Task: estimate the r2SCAN with independent particles and HSE06's gap, at 589 nm result for Zn2TaN3 (Cmc21) (gap: HSE06, wavelength: 589, thickness: 500).
Answer: refractive index at 589 nm (for photon energies below the direct gap) 2.53 and birefringence at 589 nm (if below the direct band gap) 0.080